Simulation summary

Fe$_{3}$V$_{2}$Ta (space group P4/mmm, #123) by r2SCAN meta-GGA → N(E$_{F}$) with SOC 0.69 per eV per atom, cohesive energy per atom with spin-orbit coupling (SOC) 5.14 eV atom⁻¹
P2Te2O9 (space group Cc) by r2SCAN meta-GGA → position of the strongest infrared absorption band 960 1/cm, maximum IR mode intensity 1674 km/mol, IR intensity summed over all modes 15499 km/mol, highest polar LO phonon frequency 1138 1/cm